DFT results

Task: estimate the r2SCAN result for Co3 N5 W1 (#186) (remark: the magnetic order is undecided).
Answer: total spin moment 1.07 μB/formula unit

Q: What does PBE+D3(BJ) give for FeVS2Se2 (P-6m2) (remark: another spin order may be lower)?
A: The net moment is 2.14 μB/formula unit.

Q: What does PBEsol give for Fe5 In4 Mn1 (#123) (remark: another spin order may be lower)?
A: The magnetic moment per formula unit is 11.76 μB.

Q: What does r2SCAN give for Li2Pt (P63/mmc)?
A: The total spin moment is 0.00 μB/formula unit.

Task: estimate the r2SCAN result for Ba1 Cu4 La1 O8 (#82).
Answer: magnetic moment 1.00 μB per formula unit

Task: estimate the r2SCAN result for CuIr8O18 (P2/m) (remark: the magnetic order is undecided).
Answer: net moment 0.00 μB per formula unit

Q: What does r2SCAN give for sodium tetrathioantimonate (Na₃SbS₄) (#50)?
A: The magnetic moment is 0.00 μB per formula unit.

Task: estimate the r2SCAN result for Al1 In1 P2 (#31).
Answer: net moment 0.00 μB per formula unit